DFT (PBE) predicts that HgSO4 (mercuric sulfate) (space group F-43m, #216) has a volume of the unit cell of 615.3 Å³, a number of formula units Z of 4 and a volume per atom of 25.64 Å³.
DFT (PBE) gives ReSi4Ta (space group P-1, #2) a volume of the conventional unit cell of 83.31 Å³ and a number of atoms in the cell of 6.